Task: estimate the r²SCAN+rVV10 result for La$_{6}$AuS$_{5}$ (C2/m).
Answer: interband contribution to ε$_{2}$ at 0.5 eV 51, interband contribution to ε$_{2}$ at 0.75 eV 47, interband contribution to ε$_{2}$ at 1 eV 39, interband contribution to ε$_{2}$ at 1.25 eV 24, interband contribution to ε$_{2}$ at 1.5 eV 10 and interband contribution to ε$_{2}$ at 2 eV 3.9